Computed values

Calculations on LaCuSi in P63/mmc with r2SCAN+rVV10 yield a total magnetic moment of 0.00 μB/formula unit.
Calculations on Zn8In7GeP8S8 in R3m with B3LYP (remark: the magnetic order is undecided) yield a total magnetic moment of 0.88 μB/formula unit.
With r2SCAN+U+rVV10, we obtain for Fe2TcBr8 in C2/m a total magnetic moment of 0.00 μB/formula unit.
With HSE06, we obtain for Os2Sn3 in P-4c2 a total magnetic moment of 0.00 μB/formula unit.
With HSE06, we obtain for Mn2Ir4TlAl in P4/mmm (remark: not the ground state) a total magnetic moment of 7.69 μB/formula unit.
With r2SCAN, we obtain for Zr4TcZn3 in Im-3m a total magnetic moment of 0.00 μB/formula unit.
With optB88-vdW, we obtain for Sr2RuCuO6 in R3 (remark: another spin order may be lower) a total magnetic moment of 1.01 μB/formula unit.
With HSE06, we obtain for Ca7Ta8O27 in R3m a total magnetic moment of 0.00 μB/formula unit.
With r2SCAN, we obtain for La2InSi2 in Pbam a total magnetic moment of 0.00 μB/formula unit.
Calculations on AgPdF4 in I4/mcm with r2SCAN yield a total magnetic moment of 1.00 μB/formula unit.
Calculations on Li2Fe2OSe3 in C2 with r2SCAN yield a total magnetic moment of 0.00 μB/formula unit.
Calculations on Sc3SiSe2 in C2/c with r2SCAN yield a total magnetic moment of 0.00 μB/formula unit.
With vdW-DF-C09, we obtain for Co3AuN in P-4m2 (remark: not the ground state) a total magnetic moment of 0.00 μB/formula unit.
Calculations on beta-tellurium trioxide with r2SCAN+rVV10 yield a total magnetic moment of 0.00 μB/formula unit.
With LDA, we obtain for HfWV2O8 in Pmmm (remark: another spin order may be lower) a total magnetic moment of 3.25 μB/formula unit.
With r2SCAN+U+rVV10, we obtain for WSeF2 in P3 (remark: the magnetic order is undecided) a total magnetic moment of 0.33 μB/formula unit.
With r2SCAN+rVV10, we obtain for Hf2N2Te in P21/m a total magnetic moment of 0.00 μB/formula unit.
Calculations on inverse Heusler Fe2CoGe with LDA yield a total magnetic moment of 5.25 μB/formula unit.
With r2SCAN+rVV10, we obtain for CoFe2S6 in P-1 a total magnetic moment of 1.00 μB/formula unit.
With HSE06, we obtain for GeSiSe3 in C2/m a total magnetic moment of 0.00 μB/formula unit.
Calculations on perovskite ScVO3 with r2SCAN+D3(BJ)-ATM (remark: other calculations of this phase find no net moment) yield a total magnetic moment of 2.0 μB/formula unit.
With r2SCAN, we obtain for Pb2MnF11 in Ibam a total magnetic moment of 0.00 μB/formula unit.
Calculations on Sr3Ca2O5 in P-3m1 with r2SCAN yield a total magnetic moment of 0.00 μB/formula unit.
With r2SCAN0, we obtain for full-Heusler Cu2MnIn a total magnetic moment of 4.66 μB/formula unit.